Calculated properties

According to r2SCAN with HSE06 band edges, a H interstitial in antifluorite Mg₂C (remark: further charges may be stable) has a (+1/−1) CTL above the VBM of 1.37 eV and a (+1/−1) CTL below the CBM of 0.03 eV.
According to Boltzmann equation in PET-MAD, on a structure that the potential relaxed and DFT didn't, LaAc₃Al₄O₁₂ in Im3̄m (temperature: 300, grain: 20) has a Tr(κL)/3 at 300 K (BTE, ML interatomic potential) of 12.87 W m-1 K-1, a κL along the highest-κL direction (BTE, MLIP, 300 K) of 12.87 W m-1 K-1, a smallest principal value of the MLIP-based BTE lattice thermal conductivity tensor at 300 K of 12.87 W m-1 K-1, a highest-to-lowest directional ratio of lattice thermal conductivity κl at 300 K obtained by solving the BTE with a machine learning potential (MLP) of 1.00, an average isotopically pure lattice thermal conductivity at 300 K (BTE, machine-learning potential) of 12.88 W m-1 K-1 and a mean frequency-normalised phonon linewidth at 300 K from MLIP-based Boltzmann transport of 1.70 %.
At the HSE06 hybrid DFT level, a (101̄4) slab of CsSmS₂ in R3̄m (S termination above CsSm, from the bulk band edges) (remark: 4f levels left out) shows a surface electron affinity χ of 2.05 eV.
According to r2SCAN with HSE06 band edges, Cl on O's site in Y(SeO3)F in P21/m (site 2e at 0.08 0.25 0.48) has a zero-phonon energy for hole capture at a centre of charge -1 of 3.17 eV, a relaxation energy for hole capture in charge state -1 of 1.19 eV, a mean phonon energy Eph for capture of a hole by the -1 charge state of 54 meV, a classical barrier for nonradiative hole capture in charge state -1 of 0.82 eV, a PL peak position for radiative hole capture by the -1 charge state of 1.98 eV and a PL FWHM (300 K, hole capture, initial charge -1) of 0.68 eV.